Calculated properties

crystal, symmetry, case, theory, result
ordered crystalline InGaZnO4, -, "N_i diffusion, singly negative", r2SCAN, barrier to migration in the [0 1 0] direction 1.14 eV; two-dimensional migration barrier ΔEm in the (0 0 1) plane (upper limit) 1.48 eV; three-dimensional diffusion barrier (upper limit) 2.47 eV
TlHCO2, Pnna, self-localized hole, r2SCAN, E_trap 0.57 eV; trap level above the valence band edge 1.88 eV; lattice distortion energy 1.31 eV; activation energy for hopping 0.30 eV
Zr4RuCu3, P4/mmm, -, r2SCAN, width of the photon-energy range with hyperbolic dispersion 0.00 eV; ⟨ε2^inter⟩ (800–2500 nm) 40
CaPdAu5, I-4m2, -, r2SCAN, bulk modulus K 122 GPa
Yb2AgRu3Si4, C222, -, PBEsol, cell volume per atom 17 Å^3/atom
VNO2F6, Cmmm, under 1 GPa pressure, optPBE-vdW, calculated bandgap 3.0 eV
Ca8Ag2Si, Cm, -, r2SCAN, heat of formation -0.2 eV/atom
Ni9IrGe2, P4/mmm, -, r2SCAN, interband contribution to ε2 at 0.5 eV 97; interband contribution to ε2 at 0.75 eV 62; interband contribution to ε2 at 1 eV 61; interband contribution to ε2 at 1.25 eV 54; interband contribution to ε2 at 1.5 eV 42; interband contribution to ε2 at 2 eV 24
La2GeI2, R-3m, "Zr on the La site, defect formation energy minimized over growth conditions", r2SCAN+rVV10 with HSE06 band edges, formation energy for EF in the middle of the band gap 0.72 eV
Al2Te3, Pmmn, (001) surface, band alignment in G0W0 (on r2SCAN's bands), G0W0 ionization potential of the most stable surface 5.58 eV; surface G0W0 electron affinity 3.85 eV
Ba3BN3, P4/mmm, holes, HSE06 + SOC, Seebeck coefficient α for a doping density of 1e+18/cm³ at room temperature 512 μV K⁻¹; Seebeck coefficient α for a doping density of 1e+19/cm³ at room temperature 317 μV K⁻¹; Seebeck coefficient α for a doping density of 1e+20/cm³ at room temperature 151 μV K⁻¹; Seebeck coefficient α for a doping density of 1e+21/cm³ at room temperature 79 μV K⁻¹
Fe31Ga, Fm-3m, -, r2SCAN, net spin moment 2.5 μB/atom